Calculations on BaYAgSe3 [Cmcm] with r2SCAN and r2SCAN+rVV10 yield a largest ω_LO among the polar modes of 214 cm-1.
With DFT (r2SCAN), we obtain for BiZnTi₆ [P-6m2] an EFG tensor eigenvalue V_zz for Zn of 0.98 ×10²¹ V/m², a Zn-site field-gradient asymmetry parameter of 0.00, a magnitude of the Zn quadrupole coupling constant of 2.90 MHz, a highest Zn NQR frequency of 0.870 MHz, an EFG tensor eigenvalue V_zz for Bi of 4.74 ×10²¹ V/m² and a Bi-site field-gradient asymmetry parameter of 0.00.
Calculations on a (0 1 0)-oriented Al₃Ca₈ surface [P-1] (a half-occupied layer of Ca₂Al termination above Ca) with DFT (r2SCAN) yield a work function φ of 2.98 eV.
Calculations on positive charge carriers (holes) in Sn₂Zn₂As₃P [C2] with HSE06+SOC yield a S (600 K, doping 1e+18 cm⁻³) of 544 uV/K, a S (600 K, doping 1e+19 cm⁻³) of 350 uV/K, a S (600 K, doping 1e+20 cm⁻³) of 181 uV/K and a S (600 K, doping 1e+21 cm⁻³) of 73 uV/K.
Calculations on W₂Ti₂S₅Se₃ [Cm] with r2SCAN+D3(BJ) yield an average distance from W to its 6 nearest neighbors of 2.461 Å.
Calculations on CoLiNa₂H₆ [Fm-3m] with SevenNet-l3i5 (machine-learned potential) (remark: without LO-TO splitting) yield a maximum zone-center phonon frequency (no LO-TO splitting) of 1995 cm-1.
With DFT (r2SCAN), we obtain for Ga₄Pd₃Ir [R3] an intraband plasma frequency of 4.14 eV, a root-mean-square Fermi velocity of 5.00 ×10⁵ m/s, a product of electrical resistivity ρ and carrier mean free path λ of 14.9 ×10⁻¹⁶ Ω m², a minimum unscreened plasma frequency of 3.70 eV, a highest plasma frequency ω_p in any direction of 4.91 eV and a best-axis ρλ of 11.2 ×10⁻¹⁶ Ω m².
With DFT (r2SCAN), we obtain for Ga₈Mn₄La [I4/mmm] an orbital-resolved DOS at E_F for La 5d (eV⁻¹ per La atom) of 0.50, an orbital-resolved DOS at E_F for La 4f (eV⁻¹ per La atom) of 0.092, an orbital-resolved DOS at E_F for Mn 3d (eV⁻¹ per Mn atom) of 0.69, an orbital-resolved DOS at E_F for Ga 4s (eV⁻¹ per Ga atom) of 0.049 and an orbital-resolved DOS at E_F for Ga 4p (eV⁻¹ per Ga atom) of 0.20.
Calculations on substitutional Ti on the Mo site in MoW₃V₃ [P-1] (1 in 4) with BEEF-vdW (remark: doubtful: it includes the strain energy of another functional's geometry) yield a substitution energy of 0.37 eV.
With BEEF-vdW, we obtain for Zn₃AuSc₄ [P4/mmm] (remark: doubtful: it includes the strain energy of another functional's geometry) an E_f of -0.46 eV per atom.
Calculations on ZrBaN₂ [P4/nmm] with r2SCAN+SOC yield an intrinsic thermopower at 900 K of -336 uV/K.
With r2SCAN0, we obtain for LuYB₂O₆ [P-1] a calculated E_gap of 7.97 eV.